Calculated properties

Crystal & Symmetry & Functional & Result \\
\hline
orthorhombic Ba1 Bi1 K1 Pt1 & Ama2, no. 40 & HSEsol & volume of the unit cell 532.6 Å³; number of formula units Z 4 \\
trigonal Eu2 N2 O2 Si1 & P$\bar{3}$m1, no. 164 & DFT-r2SCAN & volume of the unit cell (Z = 1) 112.3 Å³; volume per atom 16.05 Å³ \\
tetragonal Ag1 Al1 Cl4 & I$\bar{4}$, no. 82 & SG4 & volume of the unit cell 373.7 Å³; number of formula units Z 2; volume per atom 31.14 Å³ \\
tetragonal Ag1 Er1 O1 S1 & I$\bar{4}$m2, no. 119 & SevenNet-0 (machine-learned potential) & volume of the unit cell 284.8 Å³; number of formula units Z 4 \\